Computed values

Formula  Space group  Case  Theory  Static frequency of the softest supercell mode at room temperature from SCPH with an MLIP [1/cm]  Lowest static phonon frequency among unit-cell-doubling modes at room temperature from SCPH using a machine-learning interatomic potential [1/cm]  Static ω(Γ) of the lowest optical mode, if IR-active, at room temperature (SCPH, MLIP) [1/cm]  σ^A (300 K, SCPH, MLIP, incl. zero-point motion)  SCPH phonon free energy at room temperature using a machine learning interatomic potential [meV/atom]  Temperature above which the structure is dynamically stable by SCPH with a machine-learning interatomic potential [K]
Li2PbGeS4  I-42m  temperature: 300  PET-MAD, anharmonic (SCPH), on a structure that the potential relaxed and DFT didn't  22  24  35  0.28  -11.0  0.0